First-principles data

According to DFT (r2SCAN), NbMnB4 (Pbam) has a density of states at the Fermi level of 0.31 per eV per atom.